First-principles data

## PuCuAg2Cl8 (space group P-1, No. 2)
r²SCAN+rVV10 results
sizes of spin moments (with spin-orbit coupling, Cu): 0.50 μB
sizes of spin moments (with spin-orbit coupling, Pu): 3.75 μB

## Cs2UF6 (space group P-3m1)
r²SCAN+U results
sizes of spin moments (with spin-orbit coupling, U): 1.57 μB
net spin moment (with spin-orbit coupling): 1.91 μB per formula unit

## Pt6Ni2Ge (space group C2/m, No. 12)
r2SCAN meta-GGA results
sizes of spin moments (with spin-orbit coupling, Ni): 0.92 μB
sizes of spin moments (with spin-orbit coupling, Pt): 0.12 μB
net spin moment (with spin-orbit coupling): 2.41 μB per formula unit

## HgYbF4 (space group P4/mmm, No. 123)
r2SCAN meta-GGA results
sizes of spin moments (with spin-orbit coupling, Yb): 0.61 μB
net spin moment (with spin-orbit coupling): 0.63 μB per formula unit

## NpBiF (space group C2/m, No. 12)
r2SCAN meta-GGA results
sizes of spin moments (with spin-orbit coupling, Np): 3.39 μB

## MoRa2F8 (space group C2/m, No. 12)
r²SCAN+U results
sizes of spin moments (with spin-orbit coupling, Mo): 1.08 μB
net spin moment (with spin-orbit coupling): 2.00 μB per formula unit

## PuBi2K3Te6 (space group C2/m, No. 12)
r²SCAN+rVV10 results
sizes of spin moments (with spin-orbit coupling, Pu): 4.78 μB

## Os3RuK2O12 (space group C2, No. 5)
r2SCAN meta-GGA results
sizes of spin moments (with spin-orbit coupling, Ru): 1.00 μB
sizes of spin moments (with spin-orbit coupling, Os): 0.55 μB

## HgCu2SrBa3Tl2O10 (space group I4mm, No. 107)
r2SCAN meta-GGA results
sizes of spin moments (with spin-orbit coupling, Cu): 0.46 μB

## TaMoS4 (space group Cm)
r²SCAN+rVV10 results
sizes of spin moments (with spin-orbit coupling, Mo): 0.26 μB

## TaRuO4 (space group I41md, No. 109)
r2SCAN meta-GGA results
sizes of spin moments (with spin-orbit coupling, Ru): 0.59 μB
net spin moment (with spin-orbit coupling): 1.00 μB per formula unit

## VSb3Se8 (space group R-3m, No. 166)
r²SCAN+rVV10 results
sizes of spin moments (with spin-orbit coupling, V): 1.75 μB
net spin moment (with spin-orbit coupling): 1.93 μB per formula unit

## LiCrSnCl6 (space group P-31c)
r²SCAN+U results
sizes of spin moments (with spin-orbit coupling, Cr): 2.76 μB

## RuTl2NaCl6 (space group Fm-3m, No. 225)
r²SCAN+rVV10 results
sizes of spin moments (with spin-orbit coupling, Ru): 0.71 μB
net spin moment (with spin-orbit coupling): 0.99 μB per formula unit

## VAlSbO6 (space group P42nm, No. 102)
r²SCAN+U results
sizes of spin moments (with spin-orbit coupling, V): 0.82 μB

## Al5AuTi6 (space group P2/m, No. 10)
r2SCAN meta-GGA results
sizes of spin moments (with spin-orbit coupling, Ti): 0.71 μB

## NpMgNaCl6 (space group P-31c, No. 163)
r²SCAN+rVV10 results
sizes of spin moments (with spin-orbit coupling, Np): 3.55 μB
net spin moment (with spin-orbit coupling): 3.87 μB per formula unit

## NpLuO4 (space group R-3m, No. 166)
r2SCAN meta-GGA results
sizes of spin moments (with spin-orbit coupling, Np): 1.70 μB
net spin moment (with spin-orbit coupling): 1.90 μB per formula unit

## PaMn2Li3Se6 (space group C2/m, No. 12)
r2SCAN meta-GGA results
sizes of spin moments (with spin-orbit coupling, Mn): 4.40 μB

## CuCdPtO4 (space group Imma)
r2SCAN meta-GGA results
sizes of spin moments (with spin-orbit coupling, Cu): 0.64 μB

## FeNb3Te6 (space group P6322)
r²SCAN+rVV10 results
sizes of spin moments (with spin-orbit coupling, Fe): 3.12 μB

## YbFrS2 (space group R-3m, No. 166)
r²SCAN+rVV10 results
sizes of spin moments (with spin-orbit coupling, Yb): 0.67 μB

## CuPt3Ni2 (space group P4/mmm, No. 123)
r2SCAN meta-GGA results
sizes of spin moments (with spin-orbit coupling, Ni): 0.99 μB
net spin moment (with spin-orbit coupling): 2.80 μB per formula unit

## NpFr2O4 (space group I4/mmm, No. 139)
r2SCAN meta-GGA results
sizes of spin moments (with spin-orbit coupling, Np): 0.88 μB